First-principles data

wolframite-type TaScO4 was studied in PBEsol, where its lowest zone-center optical phonon frequency (negative if imaginary) equals 112.7 cm-1. Within HSE06, Ge3Si11 [No. 160] (+1.6% uniaxial strain along [1-100]) is found to have a lowest zone-center optical phonon frequency (negative if imaginary) of 55.92 cm-1. TaSe2 [No. 166] was studied in LDA, where its lowest zone-center optical phonon frequency (negative if imaginary) equals 156.0 cm-1. Within PBEsol, spinel V2MgO4 [No. 227] (remark: not the ground state) is found to have a lowest zone-center optical phonon frequency (negative if imaginary) of 24.78 cm-1.